Calculated properties

PBEsol predicts that CsCl-type TiRu has an average linear thermal expansion coefficient at 300 K of 6.408 10⁻⁶/K, a Grüneisen constant γ at 300 K of 1.676, a heat capacity at constant pressure (300 K) of 46.16 J/(mol K) and an entropy at 298.15 K of 52.16 J/(mol K).
PBEsol, quasi-harmonic to first order, at constant pressure, with the electrons' part, if any gives Heusler LiPd2Ga a PBEsol specific heat at constant pressure at 300 K of 94.0 J/(mol K).
PET-OMAD-S (machine-learned potential) gives Al2 In1 N1 P2 (P3m1) a lowest zone-center optical phonon frequency (negative if imaginary) of 69.06 cm^-1, an average linear thermal expansion coefficient at 300 K of 3.869 10⁻⁶/K, an α⊥c(300 K) of 4.371 10⁻⁶/K, a CTE ∥ c at 300 K of 2.865 10⁻⁶/K, a Grüneisen constant γ at 300 K of 0.595 and a heat capacity at constant pressure (300 K) of 122.04 J/(mol K).
PET-OMAD-S (machine-learned potential) predicts that Cr3 W1 (Fm-3m) has an average linear thermal expansion coefficient at 300 K of 6.812 10⁻⁶/K, a Grüneisen constant γ at 300 K of 1.777, a heat capacity at constant pressure (300 K) of 91.04 J/(mol K) and an entropy at 298.15 K of 102.32 J/(mol K).